Calculated properties

Al4B6O15 (R3), oxygen-site vacancy, 9b site (0.07, 0.68, 0.26); r2SCAN with HSE06 band edges (remark: further charges may be stable); transition level above valence band (+2/+1): 3.33 eV; transition level below conduction band (+2/+1): 4.43 eV; transition level above valence band (+1/0): 3.41 eV; transition level below conduction band (+1/0): 4.35 eV; transition level above valence band (0/-2): 6.98 eV; transition level below conduction band (0/-2): 0.78 eV